Calculated properties

Nb6FeRh (I4/mmm)
functional: r²SCAN
average volume of niobium atoms by Bader partitioning: 16.4 Å3
average volume of iron atoms by Bader partitioning: 15.3 Å3
average volume of rhodium atoms by Bader partitioning: 20.3 Å3

Mn12Rh4N (P2/m)
functional: r²SCAN
average volume of manganese atoms by Bader partitioning: 12.0 Å3
average volume of rhodium atoms by Bader partitioning: 19.4 Å3
average volume of nitrogen atoms by Bader partitioning: 9.6 Å3

Sr4Cu3Ga (Pmm2)
functional: r²SCAN
average volume of strontium atoms by Bader partitioning: 24.0 Å3
average volume of copper atoms by Bader partitioning: 33.1 Å3
average volume of gallium atoms by Bader partitioning: 36.6 Å3

TlLa(SeO3)2 (C2/c)
functional: r²SCAN
average volume of thallium atoms by Bader partitioning: 30.5 Å3
average volume of lanthanum atoms by Bader partitioning: 18.2 Å3
average volume of selenium atoms by Bader partitioning: 15.6 Å3
average volume of oxygen atoms by Bader partitioning: 16.2 Å3

V4Cr5Al (P4/mmm)
functional: r²SCAN
average volume of vanadium atoms by Bader partitioning: 11.7 Å3
average volume of chromium atoms by Bader partitioning: 14.4 Å3
average volume of aluminum atoms by Bader partitioning: 12.6 Å3

Pt5ZnGe (P4/mmm)
functional: r²SCAN
average volume of platinum atoms by Bader partitioning: 17.7 Å3
average volume of zinc atoms by Bader partitioning: 9.9 Å3
average volume of germanium atoms by Bader partitioning: 11.2 Å3

Fr2O (francium oxide) (R-3m)
functional: r²SCAN+rVV10
average volume of francium atoms by Bader partitioning: 42.9 Å3
average volume of oxygen atoms by Bader partitioning: 17.9 Å3

LiAl(IO3)4 (P-1)
functional: r²SCAN+rVV10
average volume of lithium atoms by Bader partitioning: 3.0 Å3
average volume of aluminum atoms by Bader partitioning: 3.2 Å3
average volume of iodine atoms by Bader partitioning: 15.7 Å3
average volume of oxygen atoms by Bader partitioning: 14.7 Å3